First-principles data

[r²SCAN+rVV10] ML InSe in contact with NbSe2: work of adhesion W_adh for rigid separation = 0.249 J m⁻², vertical distance between the monolayer and the surface = 3.38 Å, contact work function = 5.80 eV, VL shift on addition of the two-dimensional layer = -0.207 eV
[r²SCAN+rVV10] monolayer SnS2 on ZrSiTe: work of adhesion W_adh for rigid separation = 0.248 J m⁻², vertical distance between the monolayer and the surface = 3.485 Å, contact work function = 4.913 eV, VL shift on addition of the two-dimensional layer = 0.318 eV
[r²SCAN+rVV10] monolayer MoTe2 on NiAl(110): work of adhesion W_adh for rigid separation = 0.714 J m⁻², vertical distance between the monolayer and the surface = 2.676 Å, contact work function = 4.886 eV, VL shift on addition of the two-dimensional layer = -0.663 eV
[r²SCAN+rVV10] ML MoTe2 in contact with Ru(0001): work of adhesion W_adh for rigid separation = 1.62 J m⁻², vertical distance between the monolayer and the surface = 2.50 Å, contact work function = 5.19 eV, VL shift on addition of the two-dimensional layer = -0.825 eV
[r²SCAN+rVV10] ML SnS2 in contact with NbSe2: work of adhesion W_adh for rigid separation = 0.237 J m⁻², vertical distance between the monolayer and the surface = 3.39 Å, contact work function = 5.79 eV, VL shift on addition of the two-dimensional layer = -0.0906 eV
[r²SCAN+rVV10] ML h-BN in contact with VN(100): work of adhesion W_adh for rigid separation = 0.400 J m⁻², vertical distance between the monolayer and the surface = 3.294 Å, contact work function = 3.798 eV, VL shift on addition of the two-dimensional layer = -0.329 eV
[r²SCAN+rVV10] ML MoSSe (Se side down) in contact with Ti(0001): work of adhesion W_adh for rigid separation = 1.841 J m⁻², vertical distance between the monolayer and the surface = 2.318 Å, contact work function = 4.644 eV, VL shift on addition of the two-dimensional layer = 0.552 eV
[r²SCAN+rVV10] ML arsenene in contact with ZrSiSe: work of adhesion W_adh for rigid separation = 0.261 J m⁻², vertical distance between the monolayer and the surface = 3.41 Å, contact work function = 4.89 eV, VL shift on addition of the two-dimensional layer = 0.0646 eV
[r²SCAN+rVV10] monolayer SnS on ZrN(100): work of adhesion W_adh for rigid separation = 0.991 J m⁻², vertical distance between the monolayer and the surface = 2.948 Å, contact work function = 2.215 eV, VL shift on addition of the two-dimensional layer = 1.125 eV